DFT results

Crystal; Space group; Method; Result
Ra2FeGeO6; #4; DFT-r2SCAN; "theoretical density 6.22 g/cm³; energy above the convex hull of competing phases 57 meV atom⁻¹; E_coh 5.10 eV per atom"
Na2Ni3S4; #71; DFT-r2SCAN; "theoretical density 3.94 g/cm³; E_coh 3.82 eV per atom"
Ba2AlTaO6; #225; DFT-PBE; "theoretical density 7.42 g/cm³; energy above the convex hull of competing phases 22 meV atom⁻¹; E_coh 6.40 eV per atom"
SmPO4; P6222; DFT-r2SCAN; "theoretical density 4.52 g/cm³; energy above the convex hull of competing phases 28 meV atom⁻¹"
cubic CaMnO3; -; r2SCAN+U; "theoretical density 4.58 g/cm³; energy above the convex hull of competing phases 66 meV atom⁻¹"
KNaNdNbO5; #129; DFT-r2SCAN; "theoretical density 4.64 g/cm³; energy above the convex hull of competing phases -20 meV atom⁻¹"
ScAlF6; #148; DFT-r2SCAN; "theoretical density 2.97 g/cm³; energy above the convex hull of competing phases -5 meV atom⁻¹; E_coh 5.68 eV per atom"
BaNi3P; #107; r2SCAN+rVV10; "theoretical density 7.15 g/cm³; energy above the convex hull of competing phases 300 meV atom⁻¹; E_coh 4.42 eV per atom; density of states at the Fermi energy 0.62 per eV per atom"